{"compound": "LuBiSnO6", "space_group": "P-1", "method": "r2SCAN+rVV10", "volume of the unit cell [Å³]": 892.1, "number of atoms in the cell": 72}
{"compound": "Al₃As₂InP₂", "space_group": "P-4m2", "method": "r²SCAN", "volume of the unit cell [Å³]": 182.9, "number of atoms in the cell": 8}
{"compound": "Rh₈Sn", "space_group": "I4/mmm", "method": "PBEsol", "volume of the unit cell [Å³]": 254.5, "number of formula units Z": 2}
{"compound": "In₂ScZn", "space_group": "Cmcm", "method": "PET-OMat-S (machine-learned potential)", "volume of the unit cell (16 atoms) [Å³]": 338.6}
{"compound": "CdPbS₃Sn", "space_group": "P3m1", "method": "MS2", "volume of the unit cell [Å³]": 141.0, "number of formula units Z": 1, "volume per atom [Å³]": 23.51}
{"compound": "AlGa₃O₆", "space_group": "R3", "method": "GFN1-xTB (tight binding)", "volume of the unit cell (hexagonal axes, 30 atoms) [Å³]": 309.9}
{"compound": "F₄K₃S₂Sb", "space_group": "C2", "method": "r²SCAN", "volume of the unit cell [Å³]": 427.8, "number of formula units Z": 2}
{"compound": "CaO₈Pd₄", "space_group": "R-3m", "method": "PET-OMat-S (machine-learned potential)", "volume of the unit cell (hexagonal axes) [Å³]": 566.6, "number of atoms in the cell": 39}
{"compound": "GePt₂Si", "space_group": "P4/mmm", "method": "AM05", "volume of the unit cell [Å³]": 60.65, "number of formula units Z": 1, "volume per atom [Å³]": 15.16}
{"compound": "In4B2N3As3", "space_group": "P3m1", "method": "PBEsol", "volume of the unit cell [Å³]": 198.9, "number of formula units Z": 1, "volume per atom [Å³]": 16.58}
{"compound": "BaK₂O₅Os", "space_group": "Immm", "method": "r²SCAN", "volume of the unit cell [Å³]": 286.9, "number of atoms in the cell": 18}
{"compound": "Cu₃In₃Pd₂", "space_group": "P-62m", "method": "r²SCAN", "volume of the unit cell [Å³]": 133.5, "number of atoms in the cell": 8}
{"compound": "Fe4As", "space_group": "Pm-3m", "method": "LDA", "volume of the unit cell [Å³]": 74.58, "number of atoms in the cell": 5}
{"compound": "As₂W", "space_group": "C2/m", "method": "PBE", "volume of the unit cell [Å³]": 207.6, "number of atoms in the cell": 12, "volume per atom [Å³]": 17.30}
{"compound": "Mg₂Na₂PSb", "space_group": "Cm", "method": "MACE-MPA-0 (machine-learned potential)", "volume of the unit cell (24 atoms) [Å³]": 701.6}
{"compound": "NbTa₄W", "space_group": "P4/mmm", "method": "MACE-MPA-0 (machine-learned potential)", "volume of the unit cell [Å³]": 107.3, "number of formula units Z": 1}